{"formula": "2H-CuAlO2", "case": "Cu 2p3/2 core electrons", "xc": "HSE", "core-level binding energy referenced to the VBM [eV]": 929.63}
{"formula": "Sc8P3S4", "sg": "No. 12", "xc": "r²SCAN", "occupation n_3d per Sc atom": 1.9, "Sc 3d-band center vs. E_F (occupied states) [eV]": -3.09, "occupation n_3p per P atom": 4.1, "P 3p-band center vs. E_F (occupied states) [eV]": -3.48, "occupation n_3p per S atom": 4.8, "S 3p-band center vs. E_F (occupied states) [eV]": -5.39}
{"formula": "Ag5Au6Sb", "sg": "No. 71", "xc": "r²SCAN", "DOS at E_F [per eV per atom]": 0.26}
{"formula": "C16H12N2O8Zn", "sg": "No. 43", "xc": "r²SCAN+rVV10", "effective mass of electrons [m0]": 8.00}
{"formula": "Zn2GeF6", "sg": "No. 162", "case": "negative charge carriers (e⁻)", "xc": "r²SCAN + spin-orbit coupling", "maximum power factor per unit relaxation time (PF/τ) at room temperature [×10¹⁰ W/(m K² s)]": 3.3, "maximum power factor per unit relaxation time (PF/τ) at 600 K [×10¹⁰ W/(m K² s)]": 9.1, "maximum power factor per unit relaxation time (PF/τ) at 900 K [×10¹⁰ W/(m K² s)]": 18}
{"formula": "L12 NbCo3", "measured": "NbCo3 (C15, Fd-3m): saturation moment per atom = 0.128 μB", "xc": "r²SCAN", "net magnetic moment μ [μ_B/atom]": 0.45}
{"formula": "Ba2Mg4Zn3Ga", "sg": "P-4m2", "xc": "r²SCAN", "mean Bader basin volume V_Bader of Ba [Å^3]": 30.1, "mean Bader basin volume V_Bader of Mg [Å^3]": 10.9, "mean Bader basin volume V_Bader of Zn [Å^3]": 40.4, "mean Bader basin volume V_Bader of Ga [Å^3]": 38.1}
{"formula": "Sc4RuCu2", "sg": "No. 166", "xc": "r²SCAN", "CIELAB lightness L*": 73, "a* value": 0.00, "b* value": -2, "C*_ab": 2}
{"formula": "MgZn2N2", "sg": "No. 164", "case": "T/K = 300", "xc": "r²SCAN", "ω at 50% κ_ph accumulation [1/cm]": 81, "ω at 90% κ_ph accumulation [1/cm]": 271}
{"formula": "Ba2CuZrN3", "sg": "No. 67", "xc": "r²SCAN", "ρ_calc [g/cm^3]": 5.30, "decomposition energy (negative if stable) [meV atom⁻¹]": 132, "cohesive energy [eV atom⁻¹]": 4.96}
{"formula": "MnNiAl2", "sg": "No. 123", "xc": "r²SCAN", "ω_p [eV]": 5.43, "square root of the mean-square Fermi velocity [×10⁵ m/s]": 5.62, "interconnect figure of merit ρλ [×10⁻¹⁶ Ω m²]": 10.2, "smallest intraband plasma frequency [eV]": 4.95, "maximum plasma frequency [eV]": 6.27, "ρ × λ (best axis) [×10⁻¹⁶ Ω m²]": 9.65}
{"formula": "SrLaCuSi3", "sg": "No. 69", "xc": "r²SCAN", "ω_p [eV]": 2.95, "square root of the mean-square Fermi velocity [×10⁵ m/s]": 4.00, "interconnect figure of merit ρλ [×10⁻¹⁶ Ω m²]": 24.4, "smallest intraband plasma frequency [eV]": 2.11, "maximum plasma frequency [eV]": 3.41, "ρ × λ (best axis) [×10⁻¹⁶ Ω m²]": 18.1}
{"formula": "CaZnO2 (001) surface", "sg": "No. 62", "case": "10.7 Å thin film", "xc": "HSE", "surface EA [eV]": 3.52}
{"formula": "Na6WO6", "sg": "No. 148", "case": "T/K = 600", "xc": "r²SCAN", "intragrain lattice thermal conductivity along a for a grain size of 100 nm [W m-1 K-1]": 1.9, "lattice thermal conductivity κ_L of an individual 100 nm crystallite along the b axis [W m-1 K-1]": 1.9, "intragrain lattice thermal conductivity along c for a grain size of 100 nm [W m-1 K-1]": 1.4}
{"formula": "Hf2PdPt3", "sg": "No. 99", "xc": "r²SCAN", "real part of the dielectric function at 633 nm": 4.1, "imaginary relative permittivity (2nk) at 633 nm": 11}
{"formula": "CaMnGe2O6", "sg": "No. 15", "xc": "r²SCAN+U", "specific heat at constant volume at 298 K [J/(g K)]": 0.559}
{"formula": "CuInP2Se6", "sg": "No. 163", "case": "negative charge carriers (e⁻)", "xc": "r²SCAN + spin-orbit coupling", "remark": "The undoped crystal's own electrons and holes change the coefficient by 10 μV/K or more up to 10¹⁸ per cm³ at 600 K and up to 10¹⁹ at 900 K, and the second set's often at heavier doping and lower temperature too. Those values hang on the gap, and on giving electrons and holes the same relaxation time. r2SCAN usually makes a gap too narrow", "thermoelectric power at room temperature and a carrier density of 1e+18 cm⁻³ [uV/K]": -293, "thermoelectric power at room temperature and a carrier density of 1e+19 cm⁻³ [uV/K]": -120, "thermoelectric power at room temperature and a carrier density of 1e+20 cm⁻³ [uV/K]": -57}
{"formula": "Cd5SSeTe3", "sg": "Cm", "case": "+4.5% biaxial strain in the (001) plane", "xc": "r²SCAN", "theoretical E_g [eV]": 0.84}
{"formula": "LaCuF6", "sg": "No. 166", "xc": "r²SCAN", "Bader partial charge averaged over La sites [e]": 2.46, "Bader partial charge averaged over Cu sites [e]": 1.76, "Bader partial charge averaged over F sites [e]": -0.70}
{"formula": "Ba2CoReO6", "sg": "No. 225", "xc": "r²SCAN + spin-orbit coupling", "magnetic anisotropy constant K [MJ/m³]": -0.39, "E_MCA [meV per magnetic atom]": -0.33, "μ₀M_spin [T]": 0.18}
{"formula": "O3-KCrS2", "case": "T/K = 600", "xc": "r²SCAN", "lattice heat conductivity [W m-1 K-1]": 4.5, "monoisotopic lattice thermal conductivity [W m-1 K-1]": 4.5, "lattice thermal conductivity including grain-boundary scattering (100 nm grains) [W m-1 K-1]": 3.8, "thermal diffusivity due to phonons [mm²/s]": 2.3, "constant-volume volumetric heat capacity ρc_v [MJ/(m³ K)]": 1.98, "heat-capacity-weighted anharmonic linewidth-to-frequency ratio in percent": 2.5}
{"formula": "CuCdAlTe3", "sg": "No. 8", "xc": "r²SCAN", "frequency of the lowest Γ-point optical mode (negative values denote imaginary frequencies) [1/cm]": 42.05, "orientation-averaged phonon thermal conductivity at room temperature [W m-1 K-1]": 5.613, "average κ_L at room temperature (isotopically pure) [W m-1 K-1]": 5.700}
{"formula": "HfBe (001) surface", "sg": "No. 63", "case": "top layer HfBe, then HfBe", "xc": "r²SCAN", "specific surface energy [J m-2]": 2.23}
{"formula": "Y4HfN5", "sg": "I4", "xc": "r²SCAN", "Bader partial charge averaged over Y sites [e]": 1.90, "Bader partial charge averaged over Hf sites [e]": 2.26, "Bader partial charge averaged over N sites [e]": -1.97}